DFT results

With r2SCAN shifted to the HSE06 gap+SOC, we obtain for RbBiS<sub>2</sub> [R-3m] a refractive index at 589 nm (across c) of 3.75 and a refractive index at 589 nm (along c) of 3.07. With r2SCAN shifted to the HSE06 gap+SOC, we obtain for Na2PbI4 [Cmmm] a refractive index at 589 nm (along a) of 2.33, a refractive index at 589 nm (along b) of 2.33 and a refractive index at 589 nm (along c) of 2.39. Calculations on Cs<sub>2</sub>PbI<sub>4</sub> [C2/m] with r2SCAN+rVV10 shifted to the HSE06 gap yield a refractive index at 589 nm (at 6° from a) of 2.14, a refractive index at 589 nm (nearly perpendicular to the ab plane) of 2.18 and a refractive index at 589 nm (along b) of 2.22. Calculations on RbPrIn<sub>2</sub>Br<sub>6</sub> [R3] with r2SCAN+rVV10 shifted to the HSE06 gap yield a refractive index at 589 nm (across c) of 2.07 and a refractive index at 589 nm (along c) of 2.03.